crystal  symmetry  method  remark  result
GdBaGe  No. 62  PBE+U  another spin order may be lower  magnetic moment per formula unit 7.99 μB
Ni3CdCs4F12  No. 166  PBE  -  total magnetic moment 0.00 μB per formula unit